{"formula": "hexagonal ReC2", "sg": "P63/mmc, No. 194", "case": "fixed ReB2 cell", "xc": "r2SCAN+SOC", "N(E) within ~0.2 eV of EF [states/eV per atom]": 0.530}
{"formula": "titanium nitride", "case": "fixed TiC cell", "xc": "DFT (LDA)", "N(E) within ~0.2 eV of EF [states/eV per atom]": 0.434, "average electron speed at the Fermi level [10⁵ m/s]": 6.881, "direction-averaged ωp [eV]": 7.580, "bulk resistivity × MFP, directional mean [10⁻¹⁶ Ω m²]": 6.106, "experiment": "unstrained TiN (Fm-3m): plasma energy = 7 eV"}
{"formula": "rock-salt TiC", "sg": "Fm-3m", "xc": "DFT-PBEsol", "N(E) within ~0.2 eV of EF [states/eV per atom]": 0.149, "direction-averaged ωp [eV]": 3.601, "bulk resistivity × MFP, directional mean [10⁻¹⁶ Ω m²]": 23.47}
{"formula": "fcc titanium", "xc": "DFT-PBE", "N(E) within ~0.2 eV of EF [states/eV per atom]": 1.629, "average electron speed at the Fermi level [10⁵ m/s]": 3.583}
{"formula": "tetragonal HfTiCN", "sg": "P4/mmm, No. 123", "case": "fixed HfZrCN cell", "xc": "DFT (LDA)", "N(E) within ~0.2 eV of EF [states/eV per atom]": 0.328, "average electron speed at the Fermi level [10⁵ m/s]": 6.146}
{"formula": "trigonal TiZr2N3", "sg": "P-3m1, No. 164", "xc": "DFT-PBEsol", "N(E) within ~0.2 eV of EF [states/eV per atom]": 0.339, "direction-averaged ωp [eV]": 7.310, "basal-plane Drude plasma energy ħω_p [eV]": 7.132, "Drude plasma frequency for light polarized along c [eV]": 7.654, "bulk resistivity × MFP, directional mean [10⁻¹⁶ Ω m²]": 7.475, "ρ0λ within the basal plane [10⁻¹⁶ Ω m²]": 7.627}
{"formula": "WGeTi", "sg": "I4mm", "xc": "PBE+rVV10L", "N(E) within ~0.2 eV of EF [states/eV per atom]": 0.464, "average electron speed at the Fermi level [10⁵ m/s]": 3.331, "direction-averaged ωp [eV]": 3.190, "basal-plane Drude plasma energy ħω_p [eV]": 2.918, "Drude plasma frequency for light polarized along c [eV]": 3.672, "bulk resistivity × MFP, directional mean [10⁻¹⁶ Ω m²]": 18.88}
{"formula": "hexagonal copper(II) sulfide", "sg": "P63/mmc, No. 194", "xc": "DFT-r2SCAN", "N(E) within ~0.2 eV of EF [states/eV per atom]": 0.692, "average electron speed at the Fermi level [10⁵ m/s]": 4.689, "direction-averaged ωp [eV]": 5.740, "basal-plane Drude plasma energy ħω_p [eV]": 4.788, "Drude plasma frequency for light polarized along c [eV]": 7.281, "bulk resistivity × MFP, directional mean [10⁻¹⁶ Ω m²]": 7.889}